DFT results

| Compound | Symmetry | Case | Functional | Remark | Result | experimental value |
|---|---|---|---|---|---|---|
| alpha-Si3N4 | P31c | +1.5% biaxial strain in the (11-20) plane | DFT-PBEsol | - | directionally averaged hole effective mass (harmonic mean) 1.441 m_0; ΔE vs. the undeformed cell 6.588 meV/atom; mean in-plane stress (negative in compression) 6.675 GPa | - |
| WMo3S7Se | P3m1, No. 156 | +1% biaxial strain parallel to (0001) | PBE+D3(BJ) | - | directionally averaged hole effective mass (harmonic mean) 0.853 m_0; ΔE vs. the undeformed cell 3.004 meV/atom; mean in-plane stress (negative in compression) 2.687 GPa | - |
| InGaAlP3 | P3m1, No. 156 | [0001] axis strained uniaxially by +0.8% | r²SCAN+D3(BJ) | - | directionally averaged hole effective mass (harmonic mean) 0.276 m_0; ΔE vs. the undeformed cell 0.607 meV/atom; uniaxial stress (+ tensile, − compressive) 1.201 GPa | - |
| MgCdS2 | P3m1, No. 156 | - | DFT-PBE | - | directionally averaged hole effective mass (harmonic mean) 0.535 m_0 | - |
| zinc-blende GaP | - | +1.5% biaxial strain parallel to (001) | PBE+rVV10L | - | directionally averaged hole effective mass (harmonic mean) 0.189 m_0; ΔE vs. the undeformed cell 3.550 meV/atom; mean in-plane stress (negative in compression) 1.915 GPa | unstrained GaP (F-43m): hole mass 0.6 m_e (weighted average) |
| InAlO3 | R3m, No. 160 | -2.4% biaxial strain parallel to (0001) | DFT (r2SCAN) | doubtful | directionally averaged hole effective mass (harmonic mean) 1.398 m_0 | - |
| ScInN2 | P-4m2, No. 115 | -0.5% biaxial strain parallel to (001) | optB88-vdW | - | directionally averaged hole effective mass (harmonic mean) 1.074 m_0 | - |
| AlBNP | P3m1, No. 156 | [11-20] axis strained uniaxially by -0.5% | DFT (LDA) | - | directionally averaged hole effective mass (harmonic mean) 0.405 m_0; ΔE vs. the undeformed cell 0.311 meV/atom; uniaxial stress (+ tensile, − compressive) -1.791 GPa | - |